First-principles data

- cubic Zn3MnSe4 in P-43m, at T = 600 K: r²SCAN median free path (heat carriers) 68 nm, median speed (heat carriers) 2.3 km/s, median lifetime (heat carriers) 23 ps
- rhombohedral In7S10 in R32, at T = 300 K: r²SCAN+rVV10 median free path (heat carriers) 64 nm, median speed (heat carriers) 1.7 km/s, median lifetime (heat carriers) 33 ps